Simulation summary

HISS run on Ca2LaInN in P4/mmm, tetragonal finished: volume of the conventional unit cell (5 atoms) = 126.4 Å³, volume per atom = 25.27 Å³
PBEsol+SOC run on HfPdAgGa in F-43m finished: volume of the conventional unit cell = 263.2 Å³, number of atoms in the cell = 16
r2SCAN+rVV10 run on YInF6 in Pmn21 finished: volume of the conventional unit cell = 184.8 Å³, number of formula units Z = 2
r2SCAN+rVV10 run on GdAg16Hg7GaGe7Te16Se16 in P2, monoclinic finished: volume of the conventional unit cell = 1824 Å³, number of formula units Z = 1, volume per atom = 28.50 Å³
DFT (PBEsol) run on Nb4CrN5 in I4/m, tetragonal finished: volume of the conventional unit cell (20 atoms) = 203.2 Å³
Stillinger-Weber (force field) run on CdHgTe2 in P3m1, trigonal finished: volume of the conventional unit cell = 135.4 Å³, number of atoms in the cell = 4
MACE-MPA-0 (machine-learned potential) run on Hf3Ta2Al3 in P6_3/mcm, hexagonal finished: volume of the conventional unit cell (Z = 2) = 298.7 Å³
DFT (r2SCAN) run on VCr2B2C in Cmmm, orthorhombic finished: volume of the conventional unit cell (12 atoms) = 103.0 Å³, volume per atom = 8.580 Å³
DFT (r2SCAN) run on MgYNO in P4/mmm, tetragonal finished: volume of the conventional unit cell = 50.69 Å³, number of formula units Z = 1
HSE06+D3 run on Bi2O2(TeO3) in Aem2, orthorhombic finished: volume of the conventional unit cell (64 atoms) = 1023 Å³, volume per atom = 15.98 Å³
DFT (r2SCAN) run on padmaite (PdBiSe) finished: volume of the conventional unit cell = 274.8 Å³, number of formula units Z = 4, volume per atom = 22.90 Å³
r2SCAN+rVV10 run on Ba2PdF6 in Cmce, orthorhombic finished: volume of the conventional unit cell = 645.5 Å³, number of formula units Z = 4
DFT (LDA) run on Cs2LiIrC6N6 in Fm-3m, cubic finished: volume of the conventional unit cell (Z = 4) = 1146 Å³
r2SCAN+D3(BJ) run on NbS2 in P6_3/mmc, hexagonal finished: volume of the conventional unit cell (12 atoms) = 229.3 Å³
optB88-vdW run on L11 PtPd in R-3m finished: volume of the conventional unit cell (hexagonal axes) = 93.39 Å³, number of formula units Z = 3
optB88-vdW run on RbZnAs in P63/mmc finished: volume of the conventional unit cell (Z = 2) = 174.9 Å³
DFT (LDA) run on Sn3ZnO4 in Pmm2, orthorhombic finished: volume of the conventional unit cell (8 atoms) = 133.4 Å³
DFT (PBEsol) run on SrZrO3 in P4/mbm, tetragonal finished: volume of the conventional unit cell = 137.4 Å³, number of atoms in the cell = 10
vdW-DF2 run on CoPt3O6 in Cmmm, orthorhombic (remark: not the ground state) finished: volume of the conventional unit cell (Z = 2) = 245.8 Å³
PBE+D3(BJ) run on WMoS3Te in P-6m2, hexagonal finished: volume of the conventional unit cell = 226.5 Å³, number of atoms in the cell = 12
DFT (LDA) run on HgInBr in F-43m finished: volume of the conventional unit cell = 368.7 Å³, number of atoms in the cell = 12
DFT (r2SCAN) run on AgNiSe2 in P6_3/mmc, hexagonal finished: volume of the conventional unit cell (Z = 2) = 165.7 Å³
DFT (PBEsol) run on AlNbO4 in P-4m2, tetragonal finished: volume of the conventional unit cell (Z = 1) = 58.27 Å³
DFT (PBEsol) run on Ti13C12Bi in P3m1 finished: volume of the conventional unit cell = 277.9 Å³, number of formula units Z = 1
PET-OMat-S (machine-learned potential) run on ScGaAl3N5 in Imm2, orthorhombic finished: volume of the conventional unit cell = 232.4 Å³, number of formula units Z = 2, volume per atom = 11.62 Å³
DFT (r2SCAN) run on FeS2 in C2/m finished: volume of the conventional unit cell (18 atoms) = 250.7 Å³, volume per atom = 13.93 Å³
MACE-MPA-0 (machine-learned potential) run on ScHfRhCo in F-43m finished: volume of the conventional unit cell (16 atoms) = 261.8 Å³
DFT (r2SCAN) run on rock-salt NbC finished: volume of the conventional unit cell = 90.03 Å³, number of formula units Z = 4
DFT (PBEsol) run on LaCoSb2 in P4/nmm, tetragonal finished: volume of the conventional unit cell = 187.5 Å³, number of formula units Z = 2
PET-OMat-S (machine-learned potential) run on Au2CuClBr2 in P3m1, trigonal finished: volume of the conventional unit cell (Z = 1) = 130.5 Å³, volume per atom = 21.74 Å³
DFT (r2SCAN) run on Sr4Au3 in I-43d, cubic finished: volume of the conventional unit cell (28 atoms) = 889.0 Å³
DFT (r2SCAN) run on Ca2Pd2Cu4P5 in I4/mmm finished: volume of the conventional unit cell (Z = 2) = 402.2 Å³